When fluorite calcium difluoride is calculated with DFT-r2SCAN, the volume of the unit cell (Z = 4) is 161.1 Å³.
When tetragonal O6SY2 (space group No. 121) is calculated with MACE-MPA-0 (machine-learned potential), the volume of the unit cell is 234.5 Å³ and the number of formula units Z is 2.
We ran PBE+U on tetragonal AgO4VZn (space group No. 91) and found that its volume of the unit cell (Z = 4) is 335.2 Å³ and its volume per atom is 11.97 Å³.
We ran DFT-r2SCAN on monoclinic As6Ti5 (space group No. 12) and found that its volume of the unit cell is 403.7 Å³ and its number of atoms in the cell is 22.
We ran SevenNet-l3i5 (machine-learned potential) on Pb4SSe3 (space group P4/mmm) and found that its volume of the unit cell is 234.7 Å³ and its number of formula units Z is 1.
We ran PET-OMAD-S (machine-learned potential) on cubic Br12CsPb4Rb3 (space group No. 229) and found that its volume of the unit cell is 1614 Å³ and its number of formula units Z is 2.
When In4N2PAs (space group Pmm2) is calculated with TM, the volume of the unit cell is 164.8 Å³, the number of formula units Z is 1 and the volume per atom is 20.60 Å³.
When orthorhombic Al2Ga2IrPt3Zr4 (space group No. 44) is calculated with PET-OMAD-S (machine-learned potential), the volume of the unit cell is 402.6 Å³ and the number of formula units Z is 2.
We ran MACE-MPA-0 (machine-learned potential) on cubic platinum diantimonide (PtSb2) (space group No. 225) and found that its volume of the unit cell is 295.1 Å³ and its number of formula units Z is 4.
We ran r²SCAN+U on rhombohedral CrGaO6V2 (space group No. 146) and found that its volume of the unit cell (hexagonal axes, Z = 3) is 298.5 Å³.
When rhombohedral lanthanum aluminium oxide (LaAlO3) (space group No. 148) is calculated with SevenNet-0 (machine-learned potential), the volume of the unit cell (hexagonal axes) is 382.1 Å³ and the number of formula units Z is 6.
When trigonal Al2As3In2P (space group No. 156) is calculated with PET-OMAD-S (machine-learned potential), the volume of the unit cell (8 atoms) is 198.3 Å³.
When FeGe2 (space group I4/mcm) is calculated with MACE-MPA-0 (machine-learned potential), the volume of the unit cell (Z = 4) is 175.7 Å³.
When FeSO4 (space group C2/c) is calculated with SevenNet-0 (machine-learned potential), the volume of the unit cell is 356.6 Å³, the number of formula units Z is 4 and the volume per atom is 14.86 Å³.
We ran DFT-r2SCAN on orthorhombic MgS3Zn2 (space group No. 71) and found that its volume of the unit cell (Z = 2) is 200.4 Å³ and its volume per atom is 16.70 Å³.
When InS (space group P63/mmc) is calculated with PBE+D3(BJ), the volume of the unit cell is 210.3 Å³ and the number of formula units Z is 4.